r²SCAN run on tetragonal LaMn2Ge2 in I4/mmm finished: volume of the conventional unit cell = 197.3 Å³, number of atoms in the cell = 10, volume per atom = 19.73 Å³
GGA-PBE run on tetragonal Cs5HoTe4 in I41/amd finished: volume of the conventional unit cell (Z = 4) = 2449 Å³
r2SCAN+rVV10 run on trigonal HfVS2Se2 in P-3m1 finished: unit cell volume = 129.6 Å³, number of formula units Z = 1
SCAN+rVV10 run on SrGe2Br3Cl3 in Cm finished: cell volume = 520.8 Å³, number of formula units Z = 2